Q: What does r2SCAN+U give for O$_9$V$_5$ (P1)?
A: The magnetic moment is 7.0 μB per formula unit.

Q: What does r²SCAN give for Co$_6$NiPt (Fm$\bar{3}$m)?
A: The magnetic moment per formula unit is 12.74 μB.

Q: What does r²SCAN give for NiPb$_2$ (I4/mcm)?
A: The net moment per formula unit is 0.00 μB.

Task: estimate the HISS result for S$_4$TiV (P2/m) (remark: another spin order may be lower).
Answer: net magnetic moment 1.00 μB per formula unit

Q: What does LDA give for Co$_4$NiRh (P3m1) (remark: another spin order may be lower)?
A: The magnetic moment is 7.18 μB/formula unit.

Task: estimate the r²SCAN result for KNbTe$_2$ (P6$_3$/mmc).
Answer: magnetic moment 0.00 μB/formula unit

Task: estimate the r²SCAN result for OSi (I4/mcm).
Answer: magnetic moment 0.00 μB per formula unit

Q: What does r²SCAN give for YCuO3 (Pnma)?
A: The total spin moment is 0.00 μB/formula unit.

Task: estimate the r²SCAN result for LiSe$_2$Tb (R$\bar{3}$m) (remark: 4f moments left out).
Answer: net moment per formula unit 0.00 μB

Q: What does optPBE-vdW give for Co$_2$FeNi$_9$ (P4/mmm)?
A: The total spin moment is 11.43 μB per formula unit.

Task: estimate the HSE result for CoRh2Zn (P4/mmm).
Answer: magnetic moment per formula unit 3.74 μB

Q: What does LDA give for scheelite-type F$_4$GdLi (remark: in its own antiferromagnetic order)?
A: The total magnetic moment per formula unit is 0.00 μB.

Q: What does r2SCAN+D4 give for Hf$_2$I$_4$N$_2$Pt (C2/m)?
A: The net magnetic moment is 0.00 μB/formula unit.

Q: What does TPSS give for CrMo$_2$NPd (P4/mmm) (remark: another spin order may be lower)?
A: The total magnetic moment per formula unit is 1.18 μB.

Task: estimate the r²SCAN result for AlBa$_4$CuPt$_3$Si$_3$ (R3).
Answer: total magnetization 0.00 μB per formula unit

Task: estimate the r²SCAN result for Bi$_2$Li$_3$S$_6$Sc (P$\bar{3}$m1).
Answer: total magnetic moment per formula unit 0.00 μB

Task: estimate the LDA result for 2H-Se$_2$V (remark: other calculations of this phase find no net moment).
Answer: total magnetization 0.64 μB per formula unit

Q: What does rSCAN give for CaFeO2 (P4/mmm) (remark: other calculations of this phase find no net moment)?
A: The net magnetic moment is 4.0 μB per formula unit.

Q: What does LDA give for InLiSb (F$\bar{4}$3m)?
A: The magnetic moment per formula unit is 0.00 μB.

Q: What does r²SCAN give for PdPt$_4$Y (F$\bar{4}$3m)?
A: The total magnetization is 0.00 μB per formula unit.

Q: What does r2SCAN+rVV10 give for F$_8$HfSi (Cccm)?
A: The total magnetic moment is 0.00 μB per formula unit.

Q: What does r²SCAN give for Co$_3$Cu$_8$Ni (P$\bar{3}$m1)?
A: The total spin moment is 0.00 μB/formula unit.

Task: estimate the r2SCAN+rVV10 result for AuF$_6$Tl (P4$_1$2$_1$2).
Answer: magnetic moment per formula unit 0.00 μB

Q: What does r²SCAN give for Zr2V2GeSi (P4mm)?
A: The total spin moment is 0.00 μB/formula unit.